{"compound": "Ag4Zr", "space_group": "C2/m, monoclinic", "method": "r2SCAN meta-GGA", "cell volume V [Å³]": 181.4, "number of formula units Z": 2}